First-principles data

- Hg2Mo2O7 in P2/c: r2SCAN E(VB) − E(VB−1) 0.00 eV
- triclinic Ag₂B₄O₇ in No. 2: r2SCAN E(VB) − E(VB−1) 0.00 eV
- monoclinic RuOsTe₄ in No. 10: r2SCAN E(VB) − E(VB−1) 0.56 eV
- orthorhombic BaS₆ in No. 61: r²SCAN+rVV10 E(VB) − E(VB−1) 0.00 eV
- BaAg2Br4 in I-42d: r²SCAN+rVV10 E(VB) − E(VB−1) 0.05 eV
- suanite (Mg₂B₂O₅): r2SCAN E(VB) − E(VB−1) 0.00 eV
- triclinic C₁₉H₁₅BrN₂O in No. 2: r²SCAN+rVV10 E(VB) − E(VB−1) 0.04 eV
- BaCu2GeS4 in I222: r2SCAN E(VB) − E(VB−1) 1.23 eV
- monoclinic CsNaZnCl₄ in No. 11: r²SCAN+rVV10 E(VB) − E(VB−1) 0.11 eV
- trigonal Cs₂SiH₆ in No. 164: r2SCAN E(VB) − E(VB−1) 0.00 eV
- monoclinic NaV₂O₆H in No. 15: r2SCAN E(VB) − E(VB−1) 0.00 eV
- orthorhombic KBF₄: r2SCAN E(VB) − E(VB−1) 0.00 eV
- KScGeS4 in P21/m: r²SCAN+rVV10 E(VB) − E(VB−1) 0.34 eV
- monoclinic Ba(BrO₃)₂·H₂O in No. 15: r2SCAN E(VB) − E(VB−1) 0.00 eV
- hexagonal ordered LiTa₀.₅Nb₀.₅Se₂ in No. 187: r2SCAN E(VB) − E(VB−1) 0.55 eV
- monoclinic Rb₂KPb₂F₇ in No. 12: r2SCAN E(VB) − E(VB−1) 0.42 eV